Task: estimate the r²SCAN+rVV10 result for CoTaTe₄ (No. 31).
Answer: cell volume (24 atoms) 612.5 Å³ and volume per atom 25.52 Å³

Task: estimate the DFT-PBE result for WNbMo₂ (No. 225).
Answer: cell volume (Z = 4) 262.4 Å³ and volume per atom 16.40 Å³

Q: What does r²SCAN50 give for Ga₅N₃O₃ (No. 25)?
A: The cell volume is 131.8 Å³ and the number of atoms in the cell is 11.

Task: estimate the MACE-MPA-0 (machine-learned potential) result for zircon-type lanthanum vanadate.
Answer: cell volume (24 atoms) 374.6 Å³ and volume per atom 15.61 Å³

Task: estimate the DFT-PBEsol result for cubic Laves phase Au₂Pb.
Answer: cell volume (Z = 8) 502.6 Å³ and volume per atom 20.94 Å³

Task: estimate the r²SCAN+rVV10 result for CuNCO (No. 63).
Answer: cell volume (16 atoms) 198.7 Å³ and volume per atom 12.42 Å³

Task: estimate the r²SCAN+U result for Cs₂LiCrF₆ (No. 164).
Answer: cell volume 170.0 Å³ and number of formula units Z 1

Task: estimate the DFT-PBE result for MoB (molybdenum monoboride) (No. 141).
Answer: cell volume (16 atoms) 165.8 Å³ and volume per atom 10.36 Å³

Q: What does DFT-PBE give for BaCo₂As₂O₈ (No. 148)?
A: The cell volume (hexagonal axes, 39 atoms) is 531.3 Å³.

Task: estimate the revTPSS result for alpha-quartz-type gallium arsenate (No. 152).
Answer: cell volume 257.0 Å³ and number of formula units Z 3

Task: estimate the DFT-r2SCAN result for Cs₂Na₃LiAsP (No. 6).
Answer: cell volume 250.7 Å³ and number of formula units Z 1

Task: estimate the DFT-r2SCAN result for Si₂GeSn (No. 160).
Answer: cell volume (hexagonal axes) 289.5 Å³ and number of atoms in the cell 12

Task: estimate the WC result for SrCaHgGe (No. 119).
Answer: cell volume (Z = 2) 214.6 Å³

Q: What does DFT-PBEsol give for ZrO2 (P42/nmc)?
A: The cell volume (6 atoms) is 66.59 Å³.

Task: estimate the DFT-r2SCAN result for Ti₄CBi₂ (No. 55).
Answer: cell volume (14 atoms) 259.3 Å³

Task: estimate the BEEF-vdW result for Mg3GaSn4 (Pmmm).
Answer: cell volume 196.1 Å³ and number of formula units Z 1